With PET-OMat-S (machine-learned potential), we obtain for CoNiGe₂Si₂ in R3̄m, #166 a cell volume V (hexagonal axes) of 254.1 Å³, a number of formula units Z of 3 and a volume per atom of 14.11 Å³.

Calculations on NbIrPt₆B in P4/mcc, #124 with r2SCAN+rVV10 yield a cell volume V of 530.6 Å³ and a number of formula units Z of 4.

With SevenNet-0 (machine-learned potential), we obtain for Y₃IrO₇ in Cmcm, #63 a cell volume V of 577.8 Å³, a number of atoms in the cell of 44 and a volume per atom of 13.13 Å³.

Calculations on MoWTe₄ in P3̄m1, #164 with rev-vdW-DF2 yield a cell volume V (12 atoms) of 307.8 Å³.

With vdW-DF3-opt2, we obtain for NaYTe4O10 in P42/nbc a cell volume V (64 atoms) of 1073 Å³ and a volume per atom of 16.77 Å³.

Calculations on CaZnTa2N2O4 in I-42m with MACE-MPA-0+D3(BJ) (machine-learned potential) yield a cell volume V of 238.6 Å³ and a number of atoms in the cell of 20.

Calculations on ZnGeO₃ ilmenite with PET-MAD-S 1.6 (machine-learned potential) yield a cell volume V (hexagonal axes) of 295.8 Å³, a number of atoms in the cell of 30 and a volume per atom of 9.859 Å³.

Calculations on CdMnS₂ in Cm, #8 with PET-OMat-S (machine-learned potential) yield a cell volume V of 192.9 Å³ and a number of atoms in the cell of 8.

With MACE-MPA-0 (machine-learned potential), we obtain for HfReIr₂Co₂Al₂ in P4̄m2, #115 a cell volume V (8 atoms) of 113.8 Å³.

Calculations on GaInS₃ in Cmc2₁, #36 with r2SCAN+D3(BJ) yield a cell volume V (Z = 4) of 445.5 Å³.

With PET-OMat-S (machine-learned potential), we obtain for MoGe in P213 a cell volume V (8 atoms) of 124.8 Å³.

With MACE-MPA-0 (machine-learned potential), we obtain for Ti₄PbSiN₂ in P2/m, #10 a cell volume V (8 atoms) of 111.3 Å³.

With PBE+D3(BJ), we obtain for HfReS₃Se in P3m1, #156 a cell volume V of 119.6 Å³, a number of atoms in the cell of 6 and a volume per atom of 19.94 Å³.

Calculations on Tl₂MoO₄ in C2, #5 with PBE yield a cell volume V (Z = 4) of 597.5 Å³.

Calculations on Li2CeI2Cl4 in C2/m with r2SCAN+rVV10 yield a cell volume V (Z = 2) of 525.8 Å³.

Calculations on TaNbO5 in P2/m with PBEsol yield a cell volume V of 242.9 Å³, a number of atoms in the cell of 14 and a volume per atom of 17.35 Å³.